First-principles data

When Sr3Ga3TaSi2O14 (space group P321) is calculated with HSE06 hybrid DFT, the net magnetic moment is 0.00 μB per formula unit.

We ran r2SCAN meta-GGA on LaYCo2Si4 (space group Amm2) and found that its total magnetic moment is 0.00 μB/formula unit.

When CsYHf2Zr2N6 (space group P-3m1) is calculated with DFT (PBEsol), the net magnetic moment is 0.00 μB per formula unit.

We ran r²SCAN+U on RbMoO(PO4)Cl (space group P4/nmm) and found that its magnetic moment is 0.00 μB/formula unit.

We ran AM05 on Sc5Ga3 (space group P63/mcm) and found that its total magnetic moment per formula unit is 0.00 μB.

We ran r²SCAN+rVV10 on ZrAs2Se5 (space group Pnma) and found that its total spin moment is 0.00 μB/formula unit.

We ran r2SCAN meta-GGA on Cs2Pd3S4 (space group Fmmm) and found that its M_tot is 0.00 μB per formula unit.

We ran PBE0 on Ca3PbTi8F40 (space group Cm) and found that its magnetic moment is 0.00 μB per formula unit.

When Ca2UF8 (space group I4/mmm) is calculated with r²SCAN+U, the M_tot is 2.00 μB per formula unit.

We ran DFT (PBEsol) on Na2LiF3 (space group P-3m1) and found that its total magnetic moment per formula unit is 0.00 μB.

We ran r²SCAN+SOC on Zn3CoN (space group P4/mmm) (remark: another spin order may be lower) and found that its net magnetic moment is 0.90 μB/formula unit.

We ran r²SCAN+U+rVV10 on Tl2AgCrCl6 (space group C2/m) and found that its net moment m per formula unit is 0.00 μ_B.

When Zr4ZnGa3 (space group Pmm2) is calculated with r2SCAN meta-GGA, the total spin moment per formula unit is 0.00 μB.

When NaGeP (space group P63mc) is calculated with r2SCAN meta-GGA, the magnetic moment is 0.00 μB/formula unit.

When CuCl2·2H2O (space group Pmna) is calculated with r²SCAN+rVV10, the magnetic moment is 0.00 μB per formula unit.

We ran r²SCAN+U on La3MoO6 (space group R-3) (remark: the magnetic order is undecided) and found that its net magnetic moment is 0.00 μB/formula unit.

We ran r²SCAN+rVV10 on CuInSnS4 thiospinel (space group Imma) and found that its magnetic moment is 0.00 μB/formula unit.

When Sc2ZrO5 (space group Cmcm) is calculated with r2SCAN meta-GGA, the magnetic moment per formula unit is 0.00 μB.

When TiP2Se3S3 (space group R3) is calculated with r2SCAN meta-GGA, the total magnetic moment is 0.00 μB/formula unit.

We ran r²SCAN+U on BaCo2Mn2O8 (space group C2/m) and found that its net moment per formula unit is 0.00 μB.

We ran r2SCAN meta-GGA on orthorhombic platinum silicide and found that its total spin moment is 0.00 μB/formula unit.

When Y3Co3Al4 (space group Pnma) is calculated with r2SCAN meta-GGA, the net magnetic moment is 0.00 μB/formula unit.

We ran rev-vdW-DF2 on Rb2GeS3 (space group C2/m) and found that its net moment per formula unit is 0.00 μB.

We ran r²SCAN+rVV10 on CsPb2InO6 (space group Immm) and found that its magnetic moment per formula unit is 0.00 μB.

We ran r²SCAN+U on Be4Cr3O13 (space group P-43m) and found that its total magnetic moment is 0.00 μB per formula unit.

We ran r2SCAN meta-GGA on barium azide (space group I422) and found that its total spin moment is 0.00 μB/formula unit.

When Cu3ZrF13 (space group Cm) is calculated with r2SCAN meta-GGA, the total magnetic moment is 0.00 μB per formula unit.

We ran r²SCAN+rVV10 on OsSBr9 (space group P1) and found that its magnetic moment is 0.00 μB/formula unit.

We ran r²SCAN+rVV10 on K2Hf3Pd9As3P4 (space group P-6) and found that its total magnetic moment is 0.00 μB/formula unit.

When TaMnB4 (space group P6/mmm) is calculated with r2SCAN meta-GGA, the magnetic moment is 2.90 μB per formula unit.

We ran PBE+U on Mg3MnGe2O8 (space group P21/c) (remark: another spin order may be lower) and found that its magnetic moment is 5.00 μB per formula unit.

When ZrTe2Se (space group P21/m) is calculated with r²SCAN+D4, the total spin moment is 0.00 μB per formula unit.